Q: What does r2SCAN+D4 give for triclinic C6H8Cl4Hg2N2 (space group No. 2)?
A: The unit-cell volume (Z = 1) is 305.2 Å³ and the volume per atom is 13.87 Å³.

Q: What does SevenNet-l3i5 (machine-learned potential) give for L12 TiPd3?
A: The unit cell volume (Z = 1) is 60.67 Å³.

Q: What does r²SCAN give for Cu2GaAlSe4 (space group Aem2)?
A: The unit cell volume (32 atoms) is 698.5 Å³ and the volume per atom is 21.83 Å³.

Task: estimate the PET-OMAD-S (machine-learned potential) result for Ag (metallic silver).
Answer: cell volume V (4 atoms) 66.40 Å³ and volume per atom 16.60 Å³

Task: estimate the MACE-MPA-0 (machine-learned potential) result for triclinic HfZr3Nb2V2N8 (space group No. 1).
Answer: unit cell volume (16 atoms) 178.7 Å³ and volume per atom 11.17 Å³

Q: What does AM05 give for vacancy-ordered double perovskite cesium chlorostannate?
A: The volume of the unit cell (36 atoms) is 1218 Å³.

Task: estimate the r²SCAN result for monoclinic Cu2AlGaS4 (space group No. 5).
Answer: unit cell volume 295.4 Å³ and number of atoms in the cell 16

Q: What does HSE06+D3(BJ) give for trigonal WHf2S5Te (space group No. 156)?
A: The volume of the unit cell is 180.2 Å³ and the number of atoms in the cell is 9.

Task: estimate the r²SCAN result for tetragonal Ra3Tm2O6 (space group No. 139).
Answer: cell volume V 421.1 Å³ and number of formula units Z 2

Q: What does r²SCAN give for tetragonal LaAg2Pb2 (space group No. 139)?
A: The conventional cell volume is 265.5 Å³ and the number of atoms in the cell is 10.

Q: What does LAK give for rhodochrosite (manganous carbonate) (space group No. 167)?
A: The conventional cell volume (hexagonal axes, Z = 6) is 312.6 Å³ and the volume per atom is 10.42 Å³.

Task: estimate the MACE-MPA-0 (machine-learned potential) result for cubic VW (space group No. 221).
Answer: unit-cell volume 29.40 Å³ and number of atoms in the cell 2

Q: What does LDA give for monoclinic Pd3LiAg2O6 (space group No. 10)?
A: The unit cell volume is 145.3 Å³ and the number of atoms in the cell is 12.

Task: estimate the PET-MAD-S 1.6 (machine-learned potential) result for tetragonal perovskite strontium zirconium trioxide.
Answer: unit cell volume 277.6 Å³, number of atoms in the cell 20 and volume per atom 13.88 Å³

Task: estimate the SevenNet-l3i5 (machine-learned potential) result for monoclinic GaAl4P2N3 (space group No. 5).
Answer: unit cell volume 277.6 Å³, number of formula units Z 2 and volume per atom 13.88 Å³

Task: estimate the PBE+D3(BJ) result for 2H-MoSSe (space group P63mc).
Answer: volume of the conventional unit cell (Z = 2) 110.5 Å³

Task: estimate the r2SCAN+rVV10 result for CrO3 (space group P-1).
Answer: unit cell volume (16 atoms) 196.0 Å³

Task: estimate the LAK result for cubic YPb3 (space group No. 221).
Answer: unit cell volume (Z = 1) 124.6 Å³

Q: What does r²SCAN give for Mg4AuGe (space group P4/mmm)?
A: The volume of the unit cell (6 atoms) is 130.3 Å³.

Task: estimate the PBE result for rhombohedral TaNbMn2Ru4 (space group No. 166).
Answer: unit-cell volume (hexagonal axes) 356.6 Å³ and number of formula units Z 3

Q: What does optB88-vdW give for trigonal As2Te2ClI (space group No. 156)?
A: The unit-cell volume is 183.4 Å³ and the number of formula units Z is 1.

Task: estimate the r²SCAN result for orthorhombic Na3BaH5 (space group No. 63).
Answer: conventional cell volume (36 atoms) 574.2 Å³

Q: What does PBE give for orthorhombic Ta3Hf5Si8 (space group No. 25)?
A: The volume of the conventional unit cell (16 atoms) is 274.9 Å³ and the volume per atom is 17.18 Å³.

Q: What does HSE06 give for monoclinic Sc6O3N2 (space group No. 12)?
A: The unit cell volume (22 atoms) is 268.1 Å³.